| crystal | space group | theory | remark | result |
|---|---|---|---|---|
| CaCs$_{2}$Mg$_{2}$Te$_{4}$ | C2/m, no. 12 | PET-OMat-S (machine-learned potential) | - | conventional cell volume 706.1 Å³; number of formula units Z 2; volume per atom 39.23 Å³ |
| Cs$_{3}$F$_{7}$Si | P4/mbm, no. 127 | r2SCAN+rVV10 | - | conventional cell volume (22 atoms) 406.1 Å³; volume per atom 18.46 Å³ |
| InNSc$_{2}$Y | P4/mmm, no. 123 | DFT (r2SCAN) | - | conventional cell volume 96.64 Å³; number of atoms in the cell 5 |
| x-dicalcium silicate | P2$_{1}$/c, no. 14 | DFT (r2SCAN) | - | conventional cell volume 794.1 Å³; number of atoms in the cell 56; volume per atom 14.18 Å³ |
| CPbSnTi | P3m1, no. 156 | DFT-PBE | - | conventional cell volume (8 atoms) 171.5 Å³ |
| SiZn$_{2}$ | Fm$\bar{3}$m, no. 225 | TM | - | conventional cell volume 191.9 Å³; number of formula units Z 4 |
| La$_{2}$MgO$_{6}$V | R$\bar{3}$, no. 148 | DFT-PBEsol | - | conventional cell volume (hexagonal axes, 30 atoms) 350.3 Å³ |
| Sr3IrO6 | R-3 | r2SCAN+rVV10 | - | conventional cell volume (hexagonal axes, Z = 6) 945.0 Å³ |
| H$_{6}$IrKLi$_{2}$ | P$\bar{3}$m1, no. 164 | DFT (r2SCAN) | - | conventional cell volume 134.8 Å³; number of formula units Z 1 |
| CdLa$_{6}$Y | Fm$\bar{3}$m, no. 225 | DFT (r2SCAN) | - | conventional cell volume 1095 Å³; number of atoms in the cell 32 |
| AlC$_{2}$Nb$_{2}$ | Immm, no. 71 | MS1 | - | conventional cell volume 123.4 Å³; number of atoms in the cell 10 |
| Cd$_{3}$O$_{8}$Pb$_{5}$ | Imm2, no. 44 | SevenNet-0 (machine-learned potential) | doubtful: it relaxed to a cell whose proportions differ from the given one's by over 8% | conventional cell volume (Z = 2) 723.3 Å³ |
| C$_{8}$H$_{14}$O$_{6}$Se$_{2}$ | P$\bar{1}$, no. 2 | r2SCAN+D3(BJ)-ATM | - | conventional cell volume 277.5 Å³; number of formula units Z 1 |
| Al$_{4}$Cu$_{2}$IrPt | Cmm2, no. 35 | mBEEF | - | conventional cell volume 213.1 Å³; number of atoms in the cell 16 |
| BCsN$_{2}$Na$_{2}$ | I4/mmm, no. 139 | PBEsol+D3(BJ) | - | conventional cell volume 188.6 Å³; number of atoms in the cell 12 |
| CoPd$_{5}$ | P$\bar{6}$2m, no. 189 | PET-OMat-S (machine-learned potential) | - | conventional cell volume 88.56 Å³; number of atoms in the cell 6; volume per atom 14.76 Å³ |
| cesium permanganate | F$\bar{4}$3m, no. 216 | DFT (r2SCAN) | - | conventional cell volume 497.0 Å³; number of formula units Z 4 |
| Cl$_{3}$Cs$_{2}$Li | Cmcm, no. 63 | r2SCAN+rVV10 | - | conventional cell volume 735.6 Å³; number of atoms in the cell 24 |
| Ba5Au2O8 | I4/mmm | DFT (r2SCAN) | - | conventional cell volume 526.5 Å³; number of atoms in the cell 30 |
| PdSr | Pm$\bar{3}$m, no. 221 | DFT (r2SCAN) | - | conventional cell volume (2 atoms) 50.82 Å³ |
| Al$_{3}$As$_{2}$P | P6$_{3}$mc, no. 186 | DFT-PBEsol | - | conventional cell volume (12 atoms) 264.9 Å³; volume per atom 22.07 Å³ |
| Sc2HfN2 | Immm | mBEEF | - | conventional cell volume 139.1 Å³; number of formula units Z 2 |
| CCa$_{2}$Cl$_{2}$N$_{2}$ | C2/m, no. 12 | DFT (r2SCAN) | - | conventional cell volume 255.8 Å³; number of formula units Z 2; volume per atom 18.27 Å³ |
| PbSn$_{2}$Ta$_{9}$ | C2/m, no. 12 | DFT (r2SCAN) | - | conventional cell volume (Z = 2) 448.9 Å³ |
| As$_{2}$Fe$_{2}$O$_{7}$ | C2/m, no. 12 | HSE12s | doubtful: it relaxed to a cell whose proportions differ from the given one's by over 8% | conventional cell volume (Z = 2) 266.0 Å³; volume per atom 12.09 Å³ |
| Ag$_{6}$Se$_{6}$Te | R$\bar{3}$m, no. 166 | hybrid DFT (HSE06) | - | conventional cell volume (hexagonal axes, 39 atoms) 945.2 Å³ |
| AlGaO$_{6}$Zn$_{3}$ | R3m, no. 160 | DFT (LDA) | - | conventional cell volume (hexagonal axes, 33 atoms) 350.3 Å³ |
| F$_{6}$NbTl | R$\bar{3}$, no. 148 | DFT (r2SCAN) | - | conventional cell volume (hexagonal axes) 389.0 Å³; number of atoms in the cell 24 |
| Cr2SbAsO6 | P-3 | DFT (r2SCAN) | - | conventional cell volume 290.4 Å³; number of atoms in the cell 20 |
| O$_{4}$SiSn | F$\bar{4}$3m, no. 216 | DFT-PBEsol | - | conventional cell volume 537.5 Å³; number of formula units Z 4 |
| pyrite-type lead dioxide | - | DFT (r2SCAN) | - | conventional cell volume 154.6 Å³; number of atoms in the cell 12 |
| silicon disulfide | C2/c, no. 15 | DFT (r2SCAN) | - | conventional cell volume (Z = 32) 2708 Å³; volume per atom 28.21 Å³ |